{"formula": "Ca₃MgIn₄", "sg": "P4/mmm", "xc": "DFT-r2SCAN", "conventional cell volume [Å³]": 213.9, "number of atoms in the cell": 8}
{"formula": "MgAg₄Sn", "sg": "F4̄3m", "xc": "SevenNet-0 (machine-learned potential)", "conventional cell volume [Å³]": 492.1, "number of atoms in the cell": 24}
{"formula": "Cu6MgAl", "sg": "P-6m2", "xc": "PET-OMAD-S (machine-learned potential)", "conventional cell volume [Å³]": 98.93, "number of atoms in the cell": 8}
{"formula": "Cd4S3Se", "sg": "P-4m2", "xc": "DFT-r2SCAN", "conventional cell volume [Å³]": 209.7, "number of formula units Z": 1, "volume per atom [Å³]": 26.21}
{"formula": "In₃Ga₂AlAs₃N₃", "sg": "P3m1", "xc": "PET-MAD-S 1.6 (machine-learned potential)", "conventional cell volume (Z = 2) [Å³]": 454.1}
{"formula": "MgZn2-type CaCd₂", "xc": "DFT-PBE", "conventional cell volume (Z = 4) [Å³]": 308.3}
{"formula": "CIN", "sg": "Pmmn", "xc": "HSE06+D3", "conventional cell volume [Å³]": 173.6, "number of formula units Z": 2, "volume per atom [Å³]": 28.93}
{"formula": "AlBO3", "sg": "Pna21", "xc": "DFT-r2SCAN", "conventional cell volume (Z = 4) [Å³]": 163.0}
{"formula": "NaCu₁₁Nb₄Te₁₆", "sg": "I4̄2m", "xc": "HSEsol", "conventional cell volume [Å³]": 1727, "number of atoms in the cell": 64, "volume per atom [Å³]": 26.98}
{"formula": "PbHg₄Se₂Te₃", "sg": "R3m", "xc": "DFT-PBEsol", "conventional cell volume (hexagonal axes) [Å³]": 1022, "number of atoms in the cell": 30, "volume per atom [Å³]": 34.06}
{"formula": "hexagonal Gd₂O₃", "sg": "P3̄m1", "xc": "MACE-MPA-0 (machine-learned potential)", "conventional cell volume [Å³]": 72.16, "number of formula units Z": 1}
{"formula": "HfRuIrIn", "sg": "F4̄3m", "xc": "DFT-PBEsol", "conventional cell volume (16 atoms) [Å³]": 261.3, "volume per atom [Å³]": 16.33}
{"formula": "ScAgO2", "sg": "P63/mmc", "xc": "MS2", "conventional cell volume (Z = 2) [Å³]": 110.7}
{"formula": "Ni2CuIn", "sg": "P4/mmm", "xc": "optB86b-vdW", "conventional cell volume (4 atoms) [Å³]": 52.38, "volume per atom [Å³]": 13.09}
{"formula": "fcc Ta", "xc": "PET-OMat-S (machine-learned potential)", "conventional cell volume (4 atoms) [Å³]": 75.61}
{"formula": "uvarovite (Ca₃Cr₂Si₃O₁₂)", "xc": "LAK", "conventional cell volume (160 atoms) [Å³]": 1755}
{"formula": "YIn2AlN4", "sg": "Cmmm", "xc": "DFT-r2SCAN", "conventional cell volume (16 atoms) [Å³]": 192.4}
{"formula": "CdBiO₂Cl", "sg": "P2₁/m", "xc": "MACE-MPA-0+D3(BJ) (machine-learned potential)", "conventional cell volume (10 atoms) [Å³]": 190.8, "volume per atom [Å³]": 19.08}
{"formula": "ordered Mn₂Ga₀.₅Al₀.₅", "sg": "Cmmm", "xc": "DFT-PBEsol", "conventional cell volume (12 atoms) [Å³]": 134.9}
{"formula": "Sr₂HfZrO₆", "sg": "Amm2", "xc": "DFT-PBE", "conventional cell volume [Å³]": 288.0, "number of formula units Z": 2}
{"formula": "Be₆Te₅S", "sg": "Cm", "xc": "DFT-PBEsol", "conventional cell volume (24 atoms) [Å³]": 494.9}
{"formula": "Ti₄N₄SO", "sg": "Cm", "xc": "DFT-PBE", "conventional cell volume (20 atoms) [Å³]": 343.4}
{"formula": "NaFePb2O6", "sg": "R3", "xc": "DFT-HSE06", "conventional cell volume (hexagonal axes, 30 atoms) [Å³]": 397.8}
{"formula": "Cd₂MgS₃", "sg": "P6₃mc", "xc": "DFT-PBEsol", "conventional cell volume (12 atoms) [Å³]": 287.9, "volume per atom [Å³]": 23.99}
{"formula": "NbRe₄", "sg": "I4/mmm", "xc": "r²SCAN+SOC", "conventional cell volume (10 atoms) [Å³]": 153.8, "volume per atom [Å³]": 15.38}
{"formula": "BaTi₂O₅", "sg": "C2/m", "xc": "DFT-r2SCAN", "conventional cell volume (Z = 6) [Å³]": 610.6, "volume per atom [Å³]": 12.72}
{"formula": "Rb2RhH7", "sg": "Fmm2", "xc": "DFT-r2SCAN", "conventional cell volume (40 atoms) [Å³]": 660.4, "volume per atom [Å³]": 16.51}
{"formula": "HfCu4Pt", "sg": "F-43m", "xc": "SevenNet-l3i5 (machine-learned potential)", "conventional cell volume [Å³]": 327.2, "number of atoms in the cell": 24, "volume per atom [Å³]": 13.63}
{"formula": "TaNi₆In", "sg": "P4/mmm", "xc": "HISS", "conventional cell volume [Å³]": 96.54, "number of atoms in the cell": 8}
{"formula": "CoMoGe₂", "sg": "P2₁", "xc": "PET-OMat-S (machine-learned potential)", "conventional cell volume [Å³]": 114.8, "number of atoms in the cell": 8, "volume per atom [Å³]": 14.35}
{"formula": "Y6NbSe12", "sg": "R-3", "xc": "DFT-r2SCAN", "conventional cell volume (hexagonal axes) [Å³]": 1528, "number of atoms in the cell": 57}
{"formula": "ThSi", "sg": "Pnma", "xc": "AM05", "conventional cell volume (8 atoms) [Å³]": 187.6}